Simulation summary

PET-OMat-S (machine-learned potential) gives In1 N2 Sc1 in Pmmn, no. 59 a unit cell volume of 98.22 Å³ and a number of formula units Z of 2.
PET-OMat-S (machine-learned potential) gives MoPt2-type VPt$_2$ in Immm, no. 71 a cell volume (6 atoms) of 88.20 Å³ and a volume per atom of 14.70 Å³.
DFT-PBE predicts that half-Heusler TiNiSi has a volume of the conventional unit cell (Z = 4) of 172.9 Å³.
DFT-PBE gives Cr1 Fe1 Li2 O4 in I-4m2, no. 119 a unit-cell volume of 142.6 Å³ and a number of atoms in the cell of 16.
PET-MAD-S 1.6 (machine-learned potential) predicts that Rb2Ga2SiGe in Amm2 has a conventional cell volume (12 atoms) of 351.9 Å³.
DFT-r2SCAN gives P4 Ti1 W3 in P-6m2, no. 187 a unit cell volume of 116.7 Å³ and a number of atoms in the cell of 8.
DFT-r2SCAN predicts that Cu1 I1 O6 Sr1 in P-31c, no. 163 has a volume of the conventional unit cell of 246.3 Å³, a number of atoms in the cell of 18 and a volume per atom of 13.69 Å³.
DFT-PBEsol predicts that Ga1 Mg3 Sn4 in Pmmm, no. 47 has a unit-cell volume of 182.9 Å³ and a number of atoms in the cell of 8.
r²SCAN+D3(BJ)-ATM predicts that Na1 S1 Se1 Y1 in R3m, no. 160 has a unit cell volume (hexagonal axes) of 283.9 Å³ and a number of atoms in the cell of 12.
DFT-r2SCAN predicts that L12 La$_3$In in Pm-3m, no. 221 has a volume of the conventional unit cell (4 atoms) of 131.2 Å³.
DFT-r2SCAN predicts that CeGaSe2 in P21/m has a unit-cell volume (Z = 2) of 195.9 Å³ and a volume per atom of 24.49 Å³.
DFT (LDA) predicts that rock-salt manganese sulfide has a unit cell volume of 113.6 Å³, a number of atoms in the cell of 8 and a volume per atom of 14.20 Å³.